rhombohedral SrUO₄, n-type carriers by HSE06 + SOC (remark: The electrons are so heavy that they may hop rather than move in bands, which the calculation assumes) => Seebeck coefficient at 300 K and a carrier concentration of 1e+18 cm⁻³ -812 μV/K, Seebeck coefficient at 300 K and a carrier concentration of 1e+19 cm⁻³ -614 μV/K, Seebeck coefficient at 300 K and a carrier concentration of 1e+20 cm⁻³ -416 μV/K, Seebeck coefficient at 300 K and a carrier concentration of 1e+21 cm⁻³ -219 μV/K
CsCl-type ErAu by DFT (r2SCAN) => incompressibility 103 GPa
trigonal Al₁₃Ti₃O₂₁ (P3̄) by DFT (r2SCAN) => max. atomic moment 0.06 μ_B, Js 0.01 T, absolute spin polarisation at the Fermi level 1 %
Sc2GaAl3 (Pmm2) by DFT (r2SCAN) => plasma frequency ωp 4.55 eV, root-mean-square Fermi velocity 6.39 ×10⁵ m/s, λ × ρ0 16.3 ×10⁻¹⁶ Ω m², min. plasma freq. 3.64 eV, ωp,max 5.96 eV, ρλ along the most favorable axis 9.89 ×10⁻¹⁶ Ω m²